{"compound": "zinc-blende GaSb", "space_group": "F-43m", "method": "GGA-PBE", "isotropic shear modulus [GPa]": 29.3, "isotropic Young's modulus [GPa]": 72.1, "isotropic Poisson's ratio": 0.231, "elastic constant C11 [GPa]": 72.4, "elastic constant C12 [GPa]": 30.9, "elastic constant C13 [GPa]": 30.9, "measured": "shear modulus 34 GPa (polycrystal, 298 K), Young's modulus 85 GPa (polycrystal, 298 K), Poisson's ratio 0.3 (sphalerite), C11 88.34 GPa (single crystal, 300 K), C12 40.4 GPa (single crystal, 298 K, adiabatic)"}
{"compound": "Y4ZnAl3", "space_group": "P4/mmm", "method": "PET-OMat-S (machine-learned potential)", "shear modulus (Hill average) [GPa]": 33.76, "Young's modulus (Hill average) [GPa]": 85.81, "elastic constant C11 [GPa]": 130.4, "elastic constant C12 [GPa]": 2.37, "elastic constant C13 [GPa]": 54.53, "elastic constant C33 [GPa]": 78.21}